SiSe2 in P-4m2, sheet, 3 layers
functional: PET-OMat-S+D3(BJ) (machine-learned potential)
cleavage energy: 0.3 J/m2

BiSeBr in P63mc, sheet, 2 layers
functional: PET-MAD-S 1.6+D3(BJ) (machine-learned potential)
cleavage energy: 0.3 J/m2

monoclinic HfS2Br2 in #12, 2D slab, layer number N = 1
functional: rev-vdW-DF2
cleavage energy: 0.2 J/m2

trigonal ordered In0.5Ga0.5Se0.5Te0.5 in #156, 2D slab, layer number N = 1
functional: rVV10
cleavage energy: 0.4 J/m2

monoclinic WMo3ReS10 in #8, 2D slab, 2-layer
functional: r²SCAN+D3(BJ)-ATM
cleavage energy: 0.3 J/m2

rhombohedral hafnium disulfide in #166, 2D slab, 2-layer
functional: PET-OMat-S+D3(BJ) (machine-learned potential)
cleavage energy: 0.4 J/m2

KOsOBr4 in C2/m, sheet, 2 layers
functional: vdW-DF-cx
remark: doubtful
cleavage energy: 0.3 J/m2

rhombohedral scandium monochloride in #166, 2D slab, 2-layer
functional: r²SCAN+D3(BJ)
cleavage energy: 0.3 J/m2

monoclinic ZrTaSn2Se8 in #10, 2D slab, 2-layer
functional: r²SCAN+D3(BJ)
remark: doubtful: the cells may differ in a second way, such as a distortion that only some of them made, so their differences needn't come from the stated change
cleavage energy: 0.3 J/m2

rhombohedral SrTl2O2 in #166, 2D slab, layer number N = 1
functional: r²SCAN+D3(BJ)
cleavage energy: 0.4 J/m2

rhombohedral nickel dioxide in #166, 2D slab, 3-layer
functional: DFT-LDA
cleavage energy: 0.3 J/m2

PuBr3 in Cmcm, sheet, 1 layer
functional: optPBE-vdW
cleavage energy: 0.3 J/m2